DFT results

According to DFT (r2SCAN), cesium potassium indium hydride (Cs<sub>2</sub>KInH<sub>6</sub>) in Fm-3m, No. 225 has a VB1–VB2 splitting of 0.00 eV. According to DFT (r2SCAN), Cs<sub>3</sub>Y(BO<sub>3</sub>)<sub>2</sub> in P-3m1, No. 164 has a VB1–VB2 splitting of 0.24 eV. According to DFT (r2SCAN), CaZnOS in Cmc2<sub>1</sub>, No. 36 has a VB1–VB2 splitting of 0.14 eV. According to DFT (r2SCAN), TlYSi<sub>2</sub>O<sub>6</sub> in C2/c, No. 15 has a VB1–VB2 splitting of 0.15 eV. At the DFT (r2SCAN) level, FePS in P2<sub>1</sub>/c, No. 14 shows a VB1–VB2 splitting of 0.00 eV. At the DFT (r2SCAN) level, KNb<sub>3</sub>O<sub>6</sub>(TeO<sub>3</sub>)<sub>2</sub> in Pbcm, No. 57 shows a VB1–VB2 splitting of 0.00 eV. At the r²SCAN+rVV10 level, ordered Hg<sub>0.25</sub>Cd<sub>0.75</sub>Cl<sub>2</sub> in R-3m, No. 166 shows a VB1–VB2 splitting of 0.00 eV. According to DFT (r2SCAN), strontium lanthanum hydride (SrLa<sub>2</sub>H<sub>8</sub>) in Immm, No. 71 has a VB1–VB2 splitting of 1.07 eV. At the r²SCAN+rVV10 level, Ca<sub>2</sub>GeSe<sub>4</sub> in Ama2, No. 40 shows a VB1–VB2 splitting of 0.00 eV. At the DFT (r2SCAN) level, thoreaulite (SnTa<sub>2</sub>O<sub>6</sub>) shows a VB1–VB2 splitting of 0.98 eV. At the DFT (r2SCAN) level, CuAsSe<sub>2</sub> in Pna2<sub>1</sub>, No. 33 shows a VB1–VB2 splitting of 0.00 eV. At the r²SCAN+rVV10 level, C<sub>28</sub>H<sub>37</sub>N<sub>3</sub>O<sub>9</sub> in P1, No. 1 shows a VB1–VB2 splitting of 0.81 eV. At the DFT (r2SCAN) level, La2Mo2O9 in P1 shows a VB1–VB2 splitting of 0.11 eV. At the DFT (r2SCAN) level, In<sub>2</sub>GeS<sub>4</sub> in C2/m, No. 12 shows a VB1–VB2 splitting of 1.04 eV. At the r²SCAN+rVV10 level, barium lead sulfide (BaPb<sub>5</sub>S<sub>6</sub>) in C2/m, No. 12 shows a VB1–VB2 splitting of 0.33 eV. At the r²SCAN+rVV10 level, potassium niobium bromide (KNbBr<sub>6</sub>) in F-43m, No. 216 shows a VB1–VB2 splitting of 0.00 eV.